Sc3Te2S2 in C2/m; r2SCAN; minimum distance between any two atoms: 2.627 angstrom
niobium vanadium carbide (Nb2V2C3) in C2/m; r2SCAN; minimum distance between any two atoms: 2.016 angstrom